Calculated properties

Calculations on Y6SnP2S3 (C2/m) with r2SCAN meta-GGA yield an average Y Bader charge of 1.78 e, an average Sn Bader charge of -1.86 e, an average P Bader charge of -2.01 e and an average S Bader charge of -1.59 e.
With r2SCAN meta-GGA, we obtain for a disordered solid solution of Ca0.267Y0.733Ge (Cmcm) a ΔE_mix of 21.9 meV per atom, a regular-solution interaction parameter of 0.224 eV per shared site, a mass per unit volume of 5.34 g/cm³ and a (V − V_Vegard)/V_Vegard of -0.5 %.
With PBEsol+DMFT, we obtain for MnZn3Te2Se2 (Cmm2) (remark: not the ground state) a theoretical E_gap of 1.6 eV.
With r2SCAN+rVV10, we obtain for SrBa5S6 (C2/m) an rms displacement u_rms of S along [100] at T = 298 K of 0.104 Å, an rms vibrational amplitude of S in the b direction at 298 K of 0.104 Å and a root-mean-square displacement of sulfur along the c axis at 298 K of 0.105 Å.
With r2SCAN meta-GGA, we obtain for Sn4Pd (Ccce) a mean on-site force constant Φii of Pd of 98 N/m and a mean on-site force constant Φii of Sn of 68 N/m.
Calculations on a-La23.5Ti13.8O62.8 with r2SCAN+rVV10 (remark: a learned potential made the glass) yield a Cahill-Pohl minimum thermal conductivity at 300 K of 0.81 W m⁻¹ K⁻¹, a high-T Cahill-Watson-Pohl minimum thermal conductivity of 0.89 W m⁻¹ K⁻¹, a longitudinal acoustic velocity of 4.76 km/s and a vT of 2.44 km/s.
Calculations on FeCaO2Cl (C2/m) with r2SCAN+U yield a principal EFG component Vzz at the Cl site of 1.77 ×10²¹ V/m², a chlorine electric field gradient (EFG) asymmetry parameter of 1, a size of the Cl NMR quadrupolar coupling CQ of 3.50 MHz and a maximum chlorine nuclear quadrupole resonance (NQR) frequency of 2.02 MHz.
Calculations on Tl2SeCl4 (P4/mmm) with HSEsol yield a formation energy of -0.7 eV atom⁻¹.
With DFT (PBEsol), we obtain for HgBe2SSe2 (Cmc2_1) a bulk modulus B0 of 73 GPa.
Calculations on CaTa2O6 (Pnma) (at 600 K) with r2SCAN meta-GGA yield a Λ_median of heat-carrying phonons of 9.6 nm, a median vg of heat-carrying phonons of 2.9 km/s and a median lifetime of heat-carrying phonons of 2.8 ps.
With r2SCAN+rVV10, we obtain for a-Y36Si7.4O32.3N24.3 (remark: a learned potential made the glass; this method failed its lab check; its conductivities tend to be low) an AF thermal conductivity at 600 K of 0.965 W m⁻¹ K⁻¹.
Calculations on a neutral Pt-on-Ta antisite in TaRuPtPd (Pmmm) (32-atom cell) with DFT (PBEsol) yield a DOS near EF (about ±0.4 eV) of 0.803 states/eV per atom.
Calculations on Cs6SrBr8 (R-3) with r2SCAN+rVV10 yield a m* of holes parallel to the (001) plane of 6.1 m0 and a hole mass parallel to the c-axis of 36 m0.
With r2SCAN+rVV10 with HSE06 band edges, we obtain for the point defect O_{Te} in CaTe2 (Pa-3) a zero-phonon line (ZPL) for hole capture at q = -2 of 1.30 eV, an E_rel (h⁺ capture at q = -2) of 0.47 eV, a mean phonon energy ħω for hole capture at q = -2 of 5 meV, a HR factor S, lower limit (h⁺ capture, charge state -2) of 96.5, a classical activation energy for non-radiative capture of a hole by the defect with charge -2 of 0.37 eV and a photoluminescence peak energy for radiative recombination of a valence-band hole with the defect in charge state -2 of 0.83 eV.
With DFT (PBEsol), we obtain for wurtzite GeC (P63mc) (-0.75% biaxial strain in the (0001) plane) a length of lattice vector a of 3.193 Å, a c of 5.303 Å, a mass per unit volume of 6.003 g/cm³, an average distance from each atom to its closest neighbor of 1.962 Å, a minimum first-shell distance around C of 1.962 Å and a maximum distance from C to its first-shell neighbors of 1.982 Å.
Calculations on AgLi5Se4 (C2/m) with SCAN (remark: doubtful: it includes the strain energy of another functional's geometry) yield a formation energy of -1.0 eV atom⁻¹.
With r2SCAN meta-GGA, we obtain for Pb2UTeO8 (P21/c) a bulk modulus B0 of 78 GPa.
Calculations on Ti2MgCaO6 (R3) with r2SCAN meta-GGA yield a depth of the electron polaron state below the conduction band minimum of 1.67 eV, a stabilization energy due to electron self-trapping of 0.66 eV and an electron self-trapping energy at a metal or metalloid site of 0.66 eV.
Calculations on MoCuSbO6 (P4_2nm) with r2SCAN+U yield an effective density of states in the valence band at 300 K of 5.1e+20 cm^-3, a separation of the two highest valence bands in the VBM spin channel of 0.00 eV and an E_VBM − E_VBM(opposite spin) of 0.60 eV.
Calculations on Zn6Cu4PtPd (I4/mmm) with DFT (PBEsol) yield a volume of 13 Å³/atom.
Calculations on AgV2P3O11 (C2/c) with r2SCAN+U yield a principal EFG component Vzz at the Ag site of 7.28 ×10²¹ V/m², a silver electric field gradient (EFG) asymmetry parameter of 0.88, a principal EFG component Vzz at the V site of -7.32 ×10²¹ V/m², a vanadium electric field gradient (EFG) asymmetry parameter of 0.43, a size of the V NMR quadrupolar coupling CQ of 9.21 MHz and a maximum vanadium nuclear quadrupole resonance (NQR) frequency of 1.94 MHz.
Calculations on TlAgS2 (I-42d) with r2SCAN meta-GGA yield a rigidity modulus of 13 GPa and a modulus of elasticity of 36 GPa.
With r2SCAN meta-GGA, we obtain for Hf2Ru6B (Fm-3m) a rigidity modulus of 107 GPa, a modulus of elasticity of 283 GPa, a Poisson's ratio of 0.32, a mass per unit volume of 12.6 g/cm³, a bulk modulus B of 259 GPa and a universal anisotropy index A^U of 0.32.
With r2SCAN+rVV10, we obtain for Ba2AuHfTe5 (Cmc21) a shortest Au–Te distance of 2.62 Å, a shortest Hf–Te distance of 2.83 Å and a shortest Ba–Te distance of 3.42 Å.